| Crystal | Symmetry | Case | Theory | Calculated band gap [eV] |
|---|---|---|---|---|
| BSe | Fmm2, no. 42 | - | HSEsol | 2.6 |
| YCuNiP2 | I-4m2 | - | rMS-RPBEl | 0.0 |
| KLi2VO4 | I-42m | - | HSE | 5.5 |
| TlLaBr | P-3m1, no. 164 | - | HSE | 0.6 |
| Cs2FeF5 | P4/mmm, no. 123 | - | B1WC | 3.9 |
| Cr4N | Cmmm, no. 65 | P = 5 GPa | mBEEF | 0.0 |
| YPdAs | P63mc, no. 186 | - | HSE | 0.0 |
| Ti2NbAl5 | I4/mmm, no. 139 | - | GGA-PBEsol | 0.0 |
| C5H4O3 | P21/c, no. 14 | P = 4 GPa | vdW-DF2 | 3.2 |
| Rb4Sr4AsPBi2 | I4mm, no. 107 | - | HSEsol | 1.3 |
| CdAs2O6 | P-31m, no. 162 | with the lattice vectors of MgAs2O6 | GW (G0W0 from r2SCAN) | 5.4 |
| Na3Sc3RhO8 | R-3m, no. 166 | - | HSE | 1.7 |